crystal	symmetry	system	functional	remark	result
octalithium plumbate (Li₈PbO₆)	R-3	-	r2SCAN shifted to the HSE06 gap	-	lowest photon energy with direct absorption coefficient α_dir ≥ 1 μm⁻¹ 4.21 eV; theoretical onset–gap separation (E_onset − E_gap) 0.12 eV; lowest photon energy with direct absorption coefficient α_dir ≥ 10 μm⁻¹ 4.44 eV; absorption coefficient at 589 nm from direct transitions 0.00 per μm; maximum theoretical PV efficiency for a 0.5-micrometer-thick absorber (direct absorption only) 0.0 %
AuC₄N₃	Ima2	-	rVV10	doubtful: it relaxed to a cell whose proportions differ from the given one's by over 8%	E_form 0.5 eV per atom
NbS₂–single-layer GaS interface	-	-	r2SCAN+rVV10	-	unrelaxed work of separation W_sep 0.255 J/m²; out-of-plane spacing between the 2D layer and the electrode 3.325 Å; contact work function 6.263 eV; VL shift on addition of the two-dimensional layer -0.317 eV
Sc2S3	Fddd	(010) surface	r2SCAN	-	E_surf 0.6 J/m²
MgPd₄In	Cmmm	-	r2SCAN	metallic, and in good metals electrons carry most of the heat	K/μ 3.96; compressional wave velocity 4.34 km s⁻¹; v_t 1.89 km s⁻¹; Debye-averaged speed of sound 2.13 km s⁻¹; θ_D 252 K; κ_min 0.71 W/m-K
Mn₂GeI₆	P-31m	-	r2SCAN+U+rVV10 shifted to the HSE06 gap	-	lowest photon energy with direct absorption coefficient α_dir ≥ 1 μm⁻¹ 3.55 eV; theoretical onset–gap separation (E_onset − E_gap) 0.21 eV; lowest photon energy with direct absorption coefficient α_dir ≥ 10 μm⁻¹ 3.58 eV; absorption coefficient at 589 nm from direct transitions 0.00 per μm; maximum theoretical PV efficiency for a 0.5-micrometer-thick absorber (direct absorption only) 1.0 %
RbK₂Mn₂F₇	I4/mmm	-	r2SCAN+U shifted to the HSE06 gap	-	lowest photon energy with direct absorption coefficient α_dir ≥ 1 μm⁻¹ 6.69 eV; theoretical onset–gap separation (E_onset − E_gap) 1.55 eV; lowest photon energy with direct absorption coefficient α_dir ≥ 10 μm⁻¹ 7.72 eV; absorption coefficient at 589 nm from direct transitions 0.00 per μm; maximum theoretical PV efficiency for a 0.5-micrometer-thick absorber (direct absorption only) 0.0 %
NaY(PO4)F	C2/m	Na vacancy	r2SCAN with HSE06 band edges	further charges may be stable	luminescence band width at 300 K for capture of an electron by the defect with charge 0 0.83 eV
UTiBr₆	C2/m	-	r2SCAN+U+rVV10 shifted to the HSE06 gap	-	theoretical onset–gap separation (E_onset − E_gap) 0.03 eV; lowest photon energy with direct absorption coefficient α_dir ≥ 10 μm⁻¹ 1.25 eV; maximum theoretical PV efficiency for a 0.5-micrometer-thick absorber (direct absorption only) 23.9 %
CaV2O4	C2221	-	r2SCAN+U	-	energy above the convex hull 9 meV per atom; density 4.62 g/cm3
Ba₂Ca₂SbAsO	I4mm	-	r2SCAN	-	powder d_eff 14.1 pm/V; maximum SHG coefficient d for parallel pump and harmonic polarizations 16.5 pm/V; nonlinear optical Miller delta δ_M 0.045 pm/V
GdAg₁₆Cd₇InSn₇Te₁₆Se₁₆	Cmm2	-	r2SCAN+rVV10	-	density 5.99 g/cm3; decomposition energy (negative if stable) 70 meV per atom; cohesive energy of the solid 3.07 eV per atom
CrB-type strontium monogermanide	Cmcm	-	r2SCAN with spin–orbit coupling	The undoped crystal's own electrons and holes change the coefficient by 10 μV/K or more up to 10²¹ per cm³ at 300 K, up to 10²¹ at 600 K and up to 10²¹ at 900 K, and the second set's often at heavier doping and lower temperature too. Those values, of which some even have their sign reversed, hang on the overlap, and on giving electrons and holes the same relaxation time. r2SCAN can close a real gap	undoped thermopower at 300 K with ∇T along a 5 μV K⁻¹; undoped thermopower at 600 K with ∇T along a 12 μV K⁻¹; undoped thermopower at 900 K with ∇T along a 19 μV K⁻¹; intrinsic b-axis thermopower at 300 K -26 μV K⁻¹; intrinsic b-axis thermopower at 600 K -53 μV K⁻¹; intrinsic b-axis thermopower at 900 K -78 μV K⁻¹
NiAs₂O₄	P4₂/mbc	-	r2SCAN+U	-	net magnetization 0.0 μB per atom
Ti₂Se₃	R-3c	-	r2SCAN with spin–orbit coupling	-	μ_orb of Ti (spins ∥ c) -0.021 Bohr magnetons; μ_orb of Se (spins ∥ c) 0.003 Bohr magnetons; orbital moment μ_L of Se for spins parallel to the a axis 0.003 Bohr magnetons
C₁₉H₁₁BrN₂O₃	P-1	-	r2SCAN+rVV10	-	energy above the convex hull 298 meV per atom; cohesive energy of the solid 5.42 eV per atom; density 1.65 g/cm3
PbMoF₆	R-3	-	r2SCAN	doubtful: it relaxed to a cell whose proportions differ from the given one's by over 8%	lowest optical-branch frequency at the BZ center (negative for an imaginary mode) 70.73 cm⁻¹
Be₃GePN₅	C2	-	r2SCAN	-	density 4.00 g/cm3; decomposition energy (negative if stable) 18 meV per atom; cohesive energy of the solid 5.25 eV per atom
CaLaCrMoO₆	Pc	-	HSE06	-	ε_∞ 5.38; n 2.32; double refraction 0.081; reflectance in the transparent region below the gap 0.158; electronic contribution to the polarizability 17.0 Å³ per formula unit
ZrRuPdGa	F-43m	-	PBEsol	-	theoretical bandgap 0.0 eV
C₆H₄N₂O₄	P2₁/c	-	r2SCAN+rVV10	-	elastic constant C46 -3.1 GPa
Sc₂Ni₃Ru	P6₃/mmc	-	r2SCAN	-	absorptive part of the interband relative permittivity at 0.5 eV 77; absorptive part of the interband relative permittivity at 0.75 eV 70; absorptive part of the interband relative permittivity at 1 eV 46; absorptive part of the interband relative permittivity at 1.25 eV 35; absorptive part of the interband relative permittivity at 1.5 eV 32; absorptive part of the interband relative permittivity at 2 eV 29
Cu2NiSi	Cmce	(401) surface, no spin	r2SCAN	-	electron work function 4.7 eV
benitoite (BaTiSi₃O₉)	-	neutral oxygen vacancy defect (Vac_{O}), site 12l at 0.1 0.42 0.11, O-rich	r2SCAN	-	formation energy of the unrelaxed defect 6.35 eV; change in net magnetisation 0.0 Bohr magnetons
CoIn₃	P4₂/mnm	-	r2SCAN	-	Co 3d electron count per atom (filled states) 8.1; mean energy of the filled cobalt 3d states measured from the Fermi level -1.65 eV; In 5s electron count per atom (filled states) 1.1; mean energy of the filled indium 5s states measured from the Fermi level -5.76 eV; In 5p electron count per atom (filled states) 2.0; mean energy of the filled indium 5p states measured from the Fermi level -3.80 eV
PbPuBr₆	C2/m	-	r2SCAN+rVV10	-	m(Pu) 4.02 Bohr magnetons
L10 MnPt (110) deposited on hexagonal PtSb (10-10)	-	-	r2SCAN+rVV10	-	ideal work of separation 2.34 J/m²; shortest nearest-neighbor distance across the interface 2.58 Å; interfacial contact potential -0.15 eV
Tl₄VF₇	C2/m	-	r2SCAN+U	-	energy above the convex hull 17 meV per atom; density 7.14 g/cm3; ΔE_f with SOC -2.296 eV per atom
Sc2Si4O11	C2/c	-	r2SCAN	-	density 3.28 g/cm3; decomposition energy (negative if stable) 28 meV per atom; cohesive energy of the solid 6.67 eV per atom
YCuZnAl	F-43m	-	r2SCAN	-	PDOS(E_F) of yttrium 4d orbitals per eV per atom of Y 0.45; PDOS(E_F) of copper 3d orbitals per eV per atom of Cu 0.061; PDOS(E_F) of zinc 3d orbitals per eV per atom of Zn 0.008; PDOS(E_F) of aluminum 3p orbitals per eV per atom of Al 0.23
IrCu	R-3m	-	PBEsol+SOC	-	D(E) averaged from about 0.2 eV below to about 0.2 eV above E_F 1.059 states/eV per atom
LaY₃V₄O₁₆	C222	-	r2SCAN	-	density-of-states mass of conduction electrons 1.2 m_0; CB effective density of states at 300 K 3.5e+19 cm^-3; energy separation to the next conduction band 0.33 eV; hole effective mass m_p* 4.7 m_0; m_dh* 6.6 m_0; 300 K effective density of valence-band states N_V 4.2e+20 cm^-3